First-principles data

According to r2SCAN+rVV10, Na3LuF6 [Cm] has a magnetic moment of 0.00 μB/formula unit.
According to optB88-vdW, zinc blende MnTe (remark: not the ground state) has a magnetic moment of 4.90 μB/formula unit.
At the r2SCAN meta-GGA level, NiTi5P2S4 [Pmma] (remark: the magnetic order is undecided) shows a magnetic moment of 0.73 μB/formula unit.
At the DFT-LDA level, tetragonal MnFeCo [I4mm, tetragonal] shows a magnetic moment of 5.47 μB/formula unit.